First-principles data

We ran r2SCAN meta-GGA on BiScOS$_{2}$ in #129 and found that its cell volume V is 193.6 Å³ and its number of atoms in the cell is 10.
We ran PET-OMat-S (machine-learned potential) on ScNiMg in #189 and found that its volume of the unit cell is 158.8 Å³ and its number of formula units Z is 3.
When MgAgPdAl2 in P-1 is calculated with r2SCAN meta-GGA, the unit cell volume (Z = 2) is 166.4 Å³.
We ran MACE-MPA-0 (machine-learned potential) on ScAgSSe in #166 and found that its cell volume V (hexagonal axes, Z = 6) is 516.6 Å³.
We ran r2SCAN meta-GGA on HfNi$_{8}$ in #139 and found that its unit cell volume is 206.5 Å³, its number of formula units Z is 2 and its volume per atom is 11.47 Å³.
When CaZn2GaAl in I-4m2 is calculated with r2SCAN meta-GGA, the unit-cell volume (10 atoms) is 187.8 Å³.
We ran r2SCAN meta-GGA on TiGeO$_{4}$ in #88 and found that its conventional cell volume is 227.2 Å³ and its number of atoms in the cell is 24.
We ran DFT (PBEsol) on γ-Y2Si2O7 in P21/c and found that its volume of the conventional unit cell is 282.1 Å³ and its number of atoms in the cell is 22.
When La$_{6}$C$_{2}$SnSb in #225 is calculated with AM05, the volume of the conventional unit cell is 1082 Å³ and the number of formula units Z is 4.
We ran DFT (PBEsol) on TiNi$_{2}$Al$_{3}$ in #123 and found that its cell volume V (6 atoms) is 78.40 Å³ and its volume per atom is 13.07 Å³.
We ran LAK on TaSi in #198 and found that its cell volume is 129.0 Å³ and its number of atoms in the cell is 8.
When Ga$_{2}$Al$_{2}$PAs$_{3}$ in #42 is calculated with HSE06 hybrid DFT, the unit cell volume is 711.2 Å³ and the number of atoms in the cell is 32.
We ran r2SCAN meta-GGA on Y$_{3}$Rh$_{2}$Ge in #63 and found that its volume of the unit cell (24 atoms) is 525.6 Å³ and its volume per atom is 21.90 Å³.
We ran MS1 on Hf$_{2}$Co in #164 and found that its unit cell volume (6 atoms) is 103.9 Å³.
We ran r2SCAN meta-GGA on Al3NAs2 in P-3m1 and found that its conventional cell volume is 87.43 Å³ and its number of formula units Z is 1.
We ran SevenNet-0 (machine-learned potential) on PbSi3O8 in C2 and found that its unit-cell volume (24 atoms) is 388.2 Å³.